Compound & Space group & Case & Method & Result \\
\hline
cesium calcium telluride Cs$_2$CaTe$_2$ & Ibam & - & r²SCAN & hole effective mass (harmonic mean over directions) 1.181 mₑ \\
nickel manganese oxide Ni$_2$Mn$_3$O$_8$ & C2/m & neutral vacancy on the O sublattice, under oxygen-rich conditions & r²SCAN+U & formation energy E$_f$ 3.0 eV \\
BiMnSe$_2$I & C2/m & at a temperature of 300 K & r²SCAN+rVV10 & ω at 50% κ$_{ph}$ accumulation 31 1/cm; ω at 90% κ$_{ph}$ accumulation 106 1/cm \\
hafnium zirconium nitride HfZr$_4$N$_6$ & Cmcm & - & r²SCAN & shortest Zr–N distance 2.12 angstrom; shortest Hf–N distance 2.19 angstrom \\
CuGe & Imma & - & r²SCAN & bulk modulus 106 GPa \\
BaNbVO6 & P3 & - & r²SCAN & longitudinal piezoelectric e constant maximised over direction 0.56 C/m²; maximum longitudinal piezoelectric coefficient d$_{33}$* 9.3 pC/N; maximum shear piezoelectric coefficient d 18.3 pC/N; magnitude of the hydrostatic piezoelectric coefficient d$_h$ 3.8 pC/N; effective g$_{33}$ along the optimum direction 47.4 mV m/N; largest squared thickness coupling factor 1.4 % \\
ordered PdGe$_{0.25}$Si$_{0.75}$ & Pm & - & r²SCAN & bulk modulus 155 GPa \\
yttrium vanadium oxide YVO$_4$ & I4$_1$/amd & holes & HSE06 + spin-orbit coupling & peak relaxation-time-normalized power factor at 300 K 13 ×10¹⁰ W/(m K² s); peak relaxation-time-normalized power factor at 600 K 37 ×10¹⁰ W/(m K² s); peak relaxation-time-normalized power factor at 900 K 53 ×10¹⁰ W/(m K² s) \\
LiNbO3-type LiTaO$_3$ & - & - & a search for hops corrected in HSE06 (with a learned potential, which alone relaxed some or all structures) & V_O diffusion barrier E$_{mig}$ for transport in all three directions at the HSE06 level 0.94 eV \\
Ti$_{13}$Bi$_3$ intermetallic & Amm2 & - & r²SCAN & total spin magnetic moment with spin-orbit coupling 4.35 μB per formula unit \\
lanthanum palladium germanide La$_3$Pd$_7$Ge$_4$ & C2/m & - & r²SCAN & formation enthalpy -0.8 eV per atom \\
ordered PdSe$_{0.75}$S$_{1.25}$ & P3m1 & - & r²SCAN+D3(BJ) & DOS within ~0.4 eV of E$_F$ 0.331 states/eV per atom; maximum zone-centre phonon frequency ω$_{max}$ of the modelled cell 319.0 1/cm; mixing energy relative to PdSe$_2$ and PdS$_2$ in the P-3m1 structure 4.001 meV per atom \\
CoPd$_4$Pt$_3$ intermetallic & C2/m & - & r²SCAN & net magnetization 0.6 μB per atom \\
La$_{21}$Fe$_8$C$_{12}$Sb$_7$ & Fm-3m & - & r²SCAN & 5d orbital population per La atom (occupied states) 2.1; occupied La 5d band center relative to the Fermi level -2.09 eV; 4f orbital population per La atom (occupied states) 0.2; occupied La 4f band center relative to the Fermi level -1.77 eV; 3d orbital population per Fe atom (occupied states) 6.6; occupied Fe 3d band center relative to the Fermi level -2.60 eV \\
nickel uranium oxide NiU$_3$O$_{10}$ & P-1 & - & r²SCAN+U & C24 24.5 GPa; C25 -4.4 GPa; C26 -29.8 GPa; C34 30.9 GPa; C35 31.2 GPa; C36 -31.1 GPa \\
lithium barium cerium oxide LiBaCeO$_3$ & Cmcm & - & r²SCAN+U shifted to the HSE06 gap & refractive index n (λ → ∞) 1.93; high-frequency dielectric constant 3.71; optical constant n at 589 nm 1.98; long-wavelength birefringence 0.049; refractive-index anisotropy at 589 nm 0.055; direct absorption edge (α = 1 μm⁻¹) 2.56 eV \\
K3Bi (0001) (P6_3/mmc) deposited on Cs2PtCl6 (111) (Fm-3m) & - & - & r²SCAN+rVV10 with HSE06 band edges & E$_v$(K$_3$Bi) - E$_v$(Cs$_2$PtCl$_6$) 2.40 eV; E$_c$(K$_3$Bi) - E$_c$(Cs$_2$PtCl$_6$) -0.589 eV \\
Rb$_2$Np$_3$O$_8$(TeO$_3$)$_2$ & P-1 & - & r²SCAN shifted to the HSE06 gap & direct absorption edge (α = 1 μm⁻¹) 3.74 eV; calculated absorption edge offset above E$_g$ 0.37 eV; direct absorption edge (α = 10 μm⁻¹) 4.60 eV; α at 589 nm (direct transitions only) 0.00 per μm; η$_{max}$ of an ideal 0.5 μm thick solar cell (direct transitions only) 0.5 % \\
CmZnPO & R-3m & - & r²SCAN & formation enthalpy -2.0 eV per atom \\
La$_2$CuZn$_4$Ga$_3$ intermetallic & P-4m2 & - & r²SCAN & average La Bader charge 1.49 e; average Cu Bader charge -0.41 e; average Zn Bader charge -0.27 e; average Ga Bader charge -0.49 e \\
chalcopyrite CuGaTe$_2$ & - & +1% [100] uniaxial strain & r²SCAN & frequency of the lowest Γ-point optical mode (negative values denote imaginary frequencies) 59.71 1/cm \\
CaNbO$_2$N & Pmc2$_1$ & n-type conduction & r²SCAN + spin-orbit coupling & peak relaxation-time-normalized power factor at 300 K 21 ×10¹⁰ W/(m K² s); peak relaxation-time-normalized power factor at 600 K 47 ×10¹⁰ W/(m K² s); peak relaxation-time-normalized power factor at 900 K 63 ×10¹⁰ W/(m K² s) \\
In$_3$Y$_4$BN$_8$ & P3m1 & at a pressure of 2.5 GPa & LAK & hole effective mass (harmonic mean over directions) 4.816 mₑ \\
Fddd SrN6(113) on Pnnm CaBr2(110) & - & - & r²SCAN+rVV10 with HSE06 band edges & E$_v$(SrN$_6$) - E$_v$(CaBr$_2$) 0.55 eV; E$_c$(SrN$_6$) - E$_c$(CaBr$_2$) -0.42 eV \\